Computed values

crystal & space group & case & method & remark & result \\
\hline
(110)-oriented ordered MgSe$_{0.75}$S$_{0.25}$ surface & #31 & outermost layer MgSe, subsurface MgSe and MgSe, from the bulk band edges & r2SCAN+rVV10 & - & surface electron affinity 3.12 eV \\
In$_{0.25}$Ga$_{0.75}$As$_{0.1875}$Sb$_{0.8125}$/In$_{0.1875}$Al$_{0.75}$Ga$_{0.0625}$As$_{0.125}$Sb$_{0.875}$ (substrate: GaSb(001)) & - & - & HSE06 + SOC & - & ΔE$_{c}$ (In$_{0.1875}$Al$_{0.75}$Ga$_{0.0625}$As$_{0.125}$Sb$_{0.875}$ relative to In$_{0.25}$Ga$_{0.75}$As$_{0.1875}$Sb$_{0.8125}$) 0.764 eV; ΔE$_{v}$ (In$_{0.25}$Ga$_{0.75}$As$_{0.1875}$Sb$_{0.8125}$ relative to In$_{0.1875}$Al$_{0.75}$Ga$_{0.0625}$As$_{0.125}$Sb$_{0.875}$) 0.286 eV; computed band gap E$_{g}$ of In$_{0.25}$Ga$_{0.75}$As$_{0.1875}$Sb$_{0.8125}$ 0.335 eV; computed band gap E$_{g}$ of In$_{0.1875}$Al$_{0.75}$Ga$_{0.0625}$As$_{0.125}$Sb$_{0.875}$ 1.39 eV \\
NiPt$_{2}$Zn$_{3}$ & #123 & - & r2SCAN meta-GGA & - & G 69.5 GPa; modulus of elasticity in tension 186 GPa; transverse contraction ratio 0.34; density 13.4 g/cm³; hydrostatic bulk modulus 187 GPa; A^U 1.4 \\
ordered In$_{0.5}$Sc$_{0.5}$N & #156 & - & HSE12s & - & computed band gap E$_{g}$ 1.87 eV \\
Li$_{2}$BaHfS$_{4}$ & #121 & - & r2SCAN shifted to the HSE06 gap & - & index of refraction at 589 nm for light polarized perpendicular to the c-axis 2.23; index of refraction for c-polarized light (589 nm) 2.25 \\
NaSn$_{2}$MoF$_{8}$ & #2 & - & r2SCAN+U shifted to the HSE06 gap & - & photon energy hν at the 1 per micron onset of direct absorption 3.90 eV; computed optical absorption onset relative to E$_{g}$ 0.48 eV; photon energy hν at the 10 per micron onset of direct absorption 4.87 eV; direct absorption coefficient at 589 nm 0.00 per μm; η$_{max}$ of an ideal 0.5 μm thick solar cell (direct transitions only) 0.2 % \\
amorphous Si44Al33Ca23 oxynitride with 50% N & - & - & r2SCAN+rVV10 & a learned potential made the glass & density 2.956 g/cm³; modulus of elasticity in tension 146.877 GPa; mean cation coordination number 4.604; bond length (mean) 1.990 Å; formation energy -2.190 eV atom⁻¹ \\
PdZrF$_{6}$ & #225 & - & r2SCAN meta-GGA & - & electron DOS mass m$_{de}$ 30 m_e; conduction band effective density of states N$_{c}$ at 300 K 4.2e+21 cm⁻³; energy of the next same-spin conduction band above the lowest conduction band 0.00 eV; m$_{h}$* 15 m_e; valence-band density-of-states effective mass 18 m_e; 300 K effective density of valence-band states N$_{V}$ 2e+21 cm⁻³ \\
Ba2BeH6 & P-3m1 & - & r2SCAN meta-GGA & - & atomic volume 12.4 Å^3/atom \\
LiCu2Mn6Te9 & Pmmn & - & r2SCAN+DMFT at 600 K with no U on the anions and a fixed double counting & - & daylight transmittance of a 10 nm film of the metal from dynamical mean-field theory 54 %; computed paramagnetic-state gap in the dynamical mean-field theory calculation of optical properties 0.0 eV; conductivity spectral weight from 0 to 0.5 eV in DMFT, normalised to its band-theory value 53 %; DMFT absorption coefficient at 5000 nm 11.6 per μm; 5000 nm optical reflectivity within DMFT 63 %; DMFT solar absorptance of a flat surface 67 % \\
TiPd$_{8}$Ge$_{2}$ & #12 & - & r2SCAN meta-GGA & - & mean atoms-in-molecules (AIM) basin volume for Ti 9.7 Å^3; mean atoms-in-molecules (AIM) basin volume for Pd 16.3 Å^3; mean atoms-in-molecules (AIM) basin volume for Ge 12.7 Å^3 \\
Na$_{2}$CoGeO$_{4}$ & #31 & - & r2SCAN+U & - & electron DOS mass m$_{de}$ 0.42 m_e; conduction band effective density of states N$_{c}$ at 300 K 6.9e+18 cm⁻³; energy of the next same-spin conduction band above the lowest conduction band 1.45 eV; m$_{h}$* 17 m_e; valence-band density-of-states effective mass 13 m_e; 300 K effective density of valence-band states N$_{V}$ 1.2e+21 cm⁻³ \\